## GdScSb (P4/nmm)
r2SCAN+rVV10 results
modulus of rigidity: 38.6 GPa
elastic modulus: 98.3 GPa
Poisson's coefficient ν: 0.27
density: 6.92 g/cm³
inverse volume compressibility: 72.6 GPa
universal anisotropy: 0.45

## Ba4Sb2O9 (C2/c), start: r²SCAN
GW (G₀W₀@r2SCAN) results
computed bandgap energy: 3.3 eV

## ScMo2B4P (P-6m2), spin-orbit: if heavy
r2SCAN with the coupling to phonons results
Sommerfeld constant from r2SCAN with any spin-orbit coupling correction included: 11.48 mJ/(mol K²)

## Fe2H2Br7 (P1)
DFT-HSE06 results
magnitude of the largest Fe magnetic moment within atomic spheres: 3.88 μ_B
magnitude of the largest Br magnetic moment within atomic spheres: 0.18 μ_B

## Dy4Sb3 (I-43d)
r2SCAN+rVV10 results
volume-normalised absorption cross-section of a small spherical particle in water over 400–700 nm: 15 μm²/μm³
volume-normalised absorption cross-section of a small spherical particle in water over 700–1350 nm: 9.2 μm²/μm³

## Cs2MgI4 (P2_1/m)
PET-MAD-S 1.6+D3(BJ) (machine-learned potential) results
lowest q = 0 optical phonon frequency ν_opt (minus sign if imaginary): 19.84 cm⁻¹

## BaZnCd6 (P4/mmm), -1% biaxial strain in the (110) plane
MS-B86bl results
density of states within about 0.2 eV of the Fermi energy: 0.467 states/eV per atom

## C5H6N2O5 (P-1), at 2 GPa
r2SCAN+D3(BJ) results
computed bandgap energy: 2.5 eV

## ordered K0.5Na0.5Ta0.5Nb0.5O3 (Pmmm)
DFT-r2SCAN results
remark: doubtful
hole effective mass mh* harmonically averaged over directions: 1.530 m0

## Fe2ZnGa (P4/mmm), (221) surface plane
DFT-r2SCAN results
surface energy γ: 1.7 J m-2

## Ca2RuSi2 (C2/m)
DFT-r2SCAN results
interband ε2 at 3 eV: 9.5
interband ε2 at 5 eV: 6.6

## interface of KTaO3 with SrZrxTi1−xO3 (x = 0.5), pseudomorphic on LaSc0.25In0.75O3(001)
a dielectric-dependent hybrid with spin–orbit coupling results
remark: this method failed a lab check: barrier for electrons
electron barrier from KTaO3 into SrZr0.5Ti0.5O3: 0.641 eV

## ScIrPdSn (F-43m)
DFT-r2SCAN results
average Bader volume per Sc atom: 9.9 Å³
average Bader volume per Ir atom: 23.0 Å³
average Bader volume per Pd atom: 18.3 Å³
average Bader volume per Sn atom: 17.0 Å³

## Sr2SnPbSi (Pm)
DFT-PBEsol results
lowest q = 0 optical phonon frequency ν_opt (minus sign if imaginary): 49.94 cm⁻¹

## Ti2W2C3 (I4/mmm)
DFT-r2SCAN results
cell parameter a: 4.300 angstrom
c-axis lattice parameter: 8.702 angstrom
density: 10.31 g/cm³
average nearest-neighbor distance ⟨dNN⟩: 2.091 angstrom

## Fe2CoPd3 (Cmmm)
r2SCAN with spin–orbit coupling results
magnetic hardness parameter: 0.42
upper bound on (BH)_max: 343 kJ/m³
spin-only saturation magnetization μ₀M_s: 1.38 T